Computed values

Formula, Theory, Remark, Result
R-3m PdCoO2(0001) on P21/c MoO2(100), r²SCAN+rVV10, -, ideal work of separation 2.97 J m⁻²; d_min (film–substrate) 1.98 Å; Φ(PdCoO2) − Φ(MoO2) 0.192 eV
TiN(001) on top of C54-structured TiSi2(010), r²SCAN+rVV10, -, ideal work of separation 1.63 J m⁻²; work of adhesion (capped at twice the metal surface energy) 1.63 J m⁻²; equilibrium wetting angle θeq 95 degrees; vertical distance across the interface 1.77 Å
"Fm-3m TaN(100) on Fm-3m Cu(100), fit 4", r²SCAN+rVV10, -, ideal work of separation 2.27 J m⁻²; d_min (film–substrate) 2.07 Å; Φ(TaN) − Φ(Cu) -1.41 eV
P4/nmm Ta2Se(001) on Fm-3m Au(100), r²SCAN+rVV10, -, ideal work of separation 0.961 J m⁻²; d_min (film–substrate) 2.70 Å; Φ(Ta2Se) − Φ(Au) -1.45 eV
PdSe2(001) [Pbca]/MoTe2(0001) [P63/mmc], r²SCAN+rVV10, -, ideal work of separation 0.367 J m⁻²; d_min (film–substrate) 3.46 Å; interface dipole barrier 0.159 eV
CaHI(001) [P4/nmm]/NbFeSb(110) [F-43m], r²SCAN+rVV10, -, ideal work of separation 0.59 J m⁻²; d_min (film–substrate) 2.70 Å; interface dipole barrier -0.60 eV
P4/mmm FePt(100) on P4/nmm ZrSiS(001), r²SCAN+rVV10, -, ideal work of separation 2.01 J m⁻²; d_min (film–substrate) 2.30 Å; Φ(FePt) − Φ(ZrSiS) 0.277 eV
ThSe(100) [Fm-3m]/WN(10-10) [P-6m2], r²SCAN+rVV10, -, ideal work of separation 2.12 J m⁻²; d_min (film–substrate) 2.43 Å; Φ(ThSe) − Φ(WN) -2.21 eV
MoO2(001) [P42/mnm]/CoSi(100) [P213], r²SCAN+rVV10, -, ideal work of separation 2.08 J m⁻²; d_min (film–substrate) 1.69 Å; Φ(MoO2) − Φ(CoSi) -0.353 eV
Fm-3m ScS(100) on Fm-3m Au(100), r²SCAN+rVV10, -, ideal work of separation 1.68 J m⁻²; d_min (film–substrate) 2.74 Å; Φ(ScS) − Φ(Au) -2.49 eV
Nb5Se4(110) [I4/m]/KLaTe2(10-14) [R-3m], r²SCAN+rVV10, this method failed a lab check: work of separation, ideal work of separation 0.60 J m⁻²
Nb4AlC3(0001) [P63/mmc]/LaNi2(100) [Fd-3m], r²SCAN+rVV10, -, ideal work of separation 3.40 J m⁻²; d_min (film–substrate) 2.30 Å; Φ(Nb4AlC3) − Φ(LaNi2) 0.78 eV
ScNi2(110) [Fd-3m]/ZnS(110) [F-43m], r²SCAN+rVV10, this method failed a lab check: work of separation, ideal work of separation 1.89 J m⁻²
Ba4Ta2O9(10-12) [P63/m]/AgCu2PS4(110) [Pmn21], r²SCAN+rVV10, -, ideal work of separation 0.535 J m⁻²; d_min (film–substrate) 1.99 Å; interface dipole barrier -0.783 eV
HgCdO2(100) [C2/m]/YVO4(100) [I41/amd], r²SCAN+rVV10, -, ideal work of separation 1.14 J m⁻²; d_min (film–substrate) 2.35 Å; interface dipole barrier -0.828 eV
Si3N4(10-10) [P31c]/GdScO3(100) [Pnma], r²SCAN+rVV10, -, ideal work of separation 3.58 J m⁻²; d_min (film–substrate) 1.64 Å; interface dipole barrier 3.24 eV
Au(111) on top of Ta2C(0001), r²SCAN+rVV10, -, ideal work of separation 4.22 J m⁻²; equilibrium wetting angle θeq 0 degrees; vertical distance across the interface 2.18 Å
"Nb(110) [Im-3m]/NbSe2(0001) [P63/mmc], coincidence cell 2", r²SCAN+rVV10, -, ideal work of separation 2.48 J m⁻²; d_min (film–substrate) 2.58 Å; Φ(Nb) − Φ(NbSe2) -1.10 eV
bilayer SiAs2, r²SCAN+rVV10, -, W_sep 0.295 J m⁻²; ks 14.1 GPa/nm; spacing between the closest atomic planes of the two layers 1.44 Å
YPt2(111) [Fd-3m]/KNdTe2(0001) [R-3m], r²SCAN+rVV10, this method failed a lab check: work of separation, ideal work of separation 0.83 J m⁻²
Nb(110) on top of tetragonal zirconia-structured HfO2(001), r²SCAN+rVV10, this method failed a lab check: a work of adhesion's change between two substrates, ideal work of separation 2.37 J m⁻²; work of adhesion (capped at twice the metal surface energy) 2.37 J m⁻²; equilibrium wetting angle θeq 92.5 degrees
I41/amd TiO2(112) on P-1 HfZrO4(001) [baddeleyite (001)], r²SCAN+rVV10, -, ideal work of separation 2.33 J m⁻²; d_min (film–substrate) 1.92 Å; interface dipole barrier 0.399 eV
F-43m SiC(110) on Fm-3m CrN(100), r²SCAN+rVV10, -, ideal work of separation 3.23 J m⁻²; d_min (film–substrate) 1.86 Å; interface dipole barrier 1.90 eV
P-62m TaN(10-10) on Pm-3m ScAl3(111), r²SCAN+rVV10, -, ideal work of separation 4.07 J m⁻²; d_min (film–substrate) 1.98 Å; Φ(TaN) − Φ(ScAl3) 0.35 eV